First-principles data

BaBiO$_{2}$I [Cmcm], CB electrons; HSE06 + SOC; Seebeck coefficient at 900 K (doping 1e+18 per cm³): -708 μV/K; Seebeck coefficient at 900 K (doping 1e+19 per cm³): -510 μV/K; Seebeck coefficient at 900 K (doping 1e+20 per cm³): -312 μV/K; Seebeck coefficient at 900 K (doping 1e+21 per cm³): -123 μV/K
Y3Rh7Zn2 [R-3m]; DFT (r2SCAN); states at the Fermi level per eV per atom of its element (Y 4d): 0.45; states at the Fermi level per eV per atom of its element (Rh 4d): 0.67; states at the Fermi level per eV per atom of its element (Zn 3d): 0.022
MnSO$_{4}$ [Pmn2$_{1}$]; hybrid DFT (HSE06); sizes of the largest moments within atomic spheres (Mn): 4.28 μB; vs measured: MnSO4 (orthorhombic, Cmcm): ordered moment 4.8 μB (for Mn, 4.2 K)
RuCo$_{8}$ [I4/mmm]; DFT (PBEsol); lattice constant a: 7.431 Å; lattice constant c: 3.493 Å; density: 9.860 g/cm³; mean distance to the nearest neighbour: 2.429 Å